Compound  Symmetry  Functional  Result
Ag-Au compound Ag2Au3  #2  r²SCAN  N(EF) with SOC 0.26 per eV per atom
Sc-Ir-Pt-Zn compound Sc4IrPt2Zn  #166  r²SCAN  N(EF) with SOC 0.47 per eV per atom; cohesive energy with SOC 5.32 eV per atom
Hf-Nb-Ga compound Hf2Nb3Ga4  #14  r²SCAN  N(EF) with SOC 0.54 per eV per atom
Fe-Pt-Zn compound FePt15Zn4  #123  r²SCAN  N(EF) with SOC 0.85 per eV per atom; cohesive energy with SOC 4.72 eV per atom
BaPa4O10  I4/mmm  r²SCAN  N(EF) with SOC 0.53 per eV per atom
Ta-Ru-Zn compound TaRu2Zn  #225  r²SCAN  N(EF) with SOC 0.85 per eV per atom; cohesive energy with SOC 5.70 eV per atom
SrAgPb2Cl8 (strontium silver lead chloride)  #10  r2SCAN+rVV10  N(EF) with SOC 0.24 per eV per atom
Rb2AgHgF6 (rubidium silver mercury fluoride)  #225  r²SCAN  N(EF) with SOC 0.23 per eV per atom
Zr5ZnSb2  I4/mcm  r²SCAN  N(EF) with SOC 0.60 per eV per atom
Ba-Pt-Cu compound Ba4PtCu  #10  r2SCAN+rVV10  N(EF) with SOC 0.76 per eV per atom
Sr-Au-Al compound Sr3Au2Al4  #12  r²SCAN  N(EF) with SOC 0.50 per eV per atom
Ba4Bi3CuO12  I4/mmm  r2SCAN+U  N(EF) with SOC 0.06 per eV per atom
ZrAg3I2Cl6  #12  r2SCAN+rVV10  N(EF) with SOC 0.62 per eV per atom
La3Pt2Ge4 (lanthanum platinum germanide)  #12  r²SCAN  N(EF) with SOC 0.48 per eV per atom
PdCr2Ta4Se12 (palladium chromium tantalum selenide)  #12  r2SCAN+rVV10  N(EF) with SOC 0.25 per eV per atom
Rh-Sn compound Rh2Sn5  #15  r²SCAN  N(EF) with SOC 0.42 per eV per atom
Ti-Mo-Sn compound Ti2MoSn  #123  r²SCAN  N(EF) with SOC 0.56 per eV per atom
KTl2TcBr8 (potassium thallium technetium bromide)  #10  r2SCAN+rVV10  N(EF) with SOC 0.30 per eV per atom
CePdSb2  P4/nmm  r²SCAN  N(EF) with SOC 0.78 per eV per atom
W2Y2Si2C  #12  r²SCAN  N(EF) with SOC 0.23 per eV per atom; cohesive energy with SOC 6.35 eV per atom
La-Y-Pt compound La2YPt2  #127  r²SCAN  N(EF) with SOC 0.96 per eV per atom; cohesive energy with SOC 5.44 eV per atom
Hf2FeCo2  Immm  r²SCAN  N(EF) with SOC 0.79 per eV per atom; cohesive energy with SOC 5.42 eV per atom
Hf-Ru-Rh compound Hf4Ru3Rh  #47  r²SCAN  N(EF) with SOC 0.45 per eV per atom; cohesive energy with SOC 6.83 eV per atom
Ni-Sn compound Ni3Sn  #194  r²SCAN  N(EF) with SOC 0.51 per eV per atom
Sc-Ir-Ga compound Sc2IrGa  #123  r²SCAN  N(EF) with SOC 0.55 per eV per atom
Sr2ZrIr4Ge3 (strontium zirconium iridium germanide)  #115  r²SCAN  N(EF) with SOC 0.48 per eV per atom
La8Ge3Te4S  #166  r2SCAN+rVV10  N(EF) with SOC 0.32 per eV per atom
PuAg3Br2F6  #12  r²SCAN  N(EF) with SOC 0.59 per eV per atom
Mg-Pt-Zn compound MgPtZn  #74  r²SCAN  N(EF) with SOC 0.31 per eV per atom; cohesive energy with SOC 3.44 eV per atom
HfZr3Rh2  P4mm  r²SCAN  N(EF) with SOC 0.70 per eV per atom; cohesive energy with SOC 6.16 eV per atom
In-Sn-Bi compound InSn4Bi  #12  r²SCAN  N(EF) with SOC 0.48 per eV per atom
Ta2Nb5  R-3m  r²SCAN  N(EF) with SOC 1.36 per eV per atom; cohesive energy with SOC 6.69 eV per atom